DFT results

Y2NiPtSi4 (space group Amm2, No. 38) by r2SCAN -> E_above_hull 11 meV/atom, cohesive energy E_c 5.61 eV per atom, DOS at the Fermi level 0.34 per eV per atom, band value of the electronic specific heat coefficient 6.40 mJ/(mol K²), density 6.61 g/cm³, formation energy E_f calculated with spin–orbit coupling (SOC) -0.948 eV per atom
La2RhAgGa (space group P21/m, No. 11) by r2SCAN -> E_above_hull 76 meV/atom, cohesive energy E_c 4.39 eV per atom, DOS at the Fermi level 0.76 per eV per atom, band value of the electronic specific heat coefficient 9.00 mJ/(mol K²), density 7.53 g/cm³